Computed values

Crystal	Space group	Functional	Remark	Total spin moment per formula unit [μB]
CaMgAg5	I-4m2, No. 119	r2SCAN	-	0.00
HgPt4Te3	Cm, No. 8	r2SCAN	-	0.00
La4Be5B11O27F	P1, No. 1	r2SCAN	-	0.00
CoIr3	C2/m, No. 12	r2SCAN	-	0.00
Ca5Sb2O2	Pbam, No. 55	r2SCAN	-	0.00
Co4Pd3Fe2	C2/m, No. 12	HSE06	another spin order may be lower	15.16
YSc2O4	Pm, No. 6	r2SCAN	-	0.16
Ca2Mg2N	R-3m, No. 166	vdW-DF3-opt2	-	0.00
Lu2Ni3Si5	Ibam, No. 72	PBE	-	0.00
Cu3Co4Si	I4/mmm	PBEsol	another spin order may be lower	3.24
LaMn3F15	R3m, No. 160	PBE+U	another spin order may be lower	3.00
Li8Ti12B32I	R-3m, No. 166	r2SCAN	-	0.00
WMn2B2	Cmmm, No. 65	r2SCAN	-	3.2
Rb2C2O4	Pbam, No. 55	r2SCAN	-	0.00
LuCr4Al8	I4/mmm, No. 139	PBE	-	0.00
CePtGa3	I-4m2, No. 119	WC	-	0.45
Be4TeO7	P63mc	r2SCAN	-	0.00
Bi2Te2S	R3m	HSE06+D3	-	0.00
ScWGe2	Pbam, No. 55	r2SCAN	-	0.00
Fe4Co	C2/m, No. 12	PBEsol	-	11.31
CaPdCu4	F-43m, No. 216	r2SCAN	-	0.00
LaNi2Sn2	I4/mmm, No. 139	r2SCAN	-	0.00
ScOCl	R-3m, No. 166	r²SCAN+rVV10	-	0.00
Hg2PuF8	C2, No. 5	r2SCAN	-	4.00